First-principles data

r²SCAN+rVV10 predicts that C12H14N2O [P-1] has a mean Bader basin volume (C) of 9.4 Å³, a mean Bader basin volume (H) of 6.2 Å³, a mean Bader basin volume (O) of 17.9 Å³ and a mean Bader basin volume (N) of 14.2 Å³.